Simulation summary

## Ca4Pd4LiZn in C2/m
PET-OMat-S (machine-learned potential) results
unit cell volume (20 atoms): 439.3 Å³

## Ti3Zn2Si in P4/mmm
HSEsol results
unit cell volume (6 atoms): 87.29 Å³

## monoclinic AsS₂Tl in #14
LAK results
unit cell volume (Z = 8): 938.2 Å³

## hexagonal MgN₃V₂ in #193
r2SCAN meta-GGA results
unit cell volume (24 atoms): 209.8 Å³
volume per atom: 8.740 Å³

## Li3(CN2)(N3) in Cmcm
r2SCAN meta-GGA results
unit cell volume: 408.6 Å³
number of formula units Z: 4

## trigonal AlBN₂ in #156
DFT-LDA results
unit cell volume (4 atoms): 31.87 Å³
volume per atom: 7.968 Å³

## Y2NiZnO6 in R-3
r2SCAN meta-GGA results
unit cell volume (hexagonal axes): 322.0 Å³
number of atoms in the cell: 30

## A15 Cr₃Si
DFT (PBEsol) results
unit cell volume (Z = 2): 88.97 Å³

## HgBrF in P-3m1
r²SCAN+D4 results
unit cell volume (6 atoms): 167.5 Å³

## monoclinic B₄ReTc in #12
DFT (PBEsol) results
unit cell volume: 214.5 Å³
number of formula units Z: 4
volume per atom: 8.938 Å³

## rhombohedral Pb₃S₂Se₃Sn₂ in #160
r²SCAN+rVV10 results
unit cell volume (hexagonal axes): 809.8 Å³
number of atoms in the cell: 30

## Cu3SiO4 in I-42m
r²SCAN+U+rVV10 results
unit cell volume: 175.2 Å³
number of atoms in the cell: 16